1. trirutile CoTa₂O₆: r2SCAN+U bulk over shear modulus 2.27, longitudinal sound speed 6.28 km/s, transverse sound speed 3.31 km/s, mean sound speed 3.70 km/s, Debye temperature 488 K, minimum lattice thermal conductivity 1.4 W/(m K)
2. non-crystalline Si₀.₃₇B₀.₃₅H₀.₂₈ (2.081 g/cm3): r2SCAN+rVV10 (remark: a learned potential made the glass; this method failed its lab check; its conductivities tend to be low) Allen-Feldman thermal conductivity at 300 K 0.525 W/(m K), thermal diffusivity at 300 K 0.272 mm²/s